We ran r2SCAN+D3(BJ) on ordered Ta₀.₅Nb₀.₅SSe [P3m1, No. 156] (remark: without LO-TO splitting) and found that its highest zone-center phonon is 380 cm-1.

When Nb₃MoS₈ [R3m, No. 160] is calculated with GFN1-xTB (tight binding) (remark: doubtful: it relaxed to a cell whose proportions differ from the given one's by over 8%; without LO-TO splitting), the highest zone-center phonon is 363 cm-1.

We ran PBEsol on RuMn₂Al₃ [P4/mmm, No. 123] (remark: without LO-TO splitting) and found that its highest zone-center phonon is 352 cm-1.

When SO₃ [P2₁/c, No. 14] ((010) biaxial strain, ε = +1%) is calculated with r2SCAN+D3(BJ) (remark: without LO-TO splitting), the highest zone-center phonon is 1526 cm-1.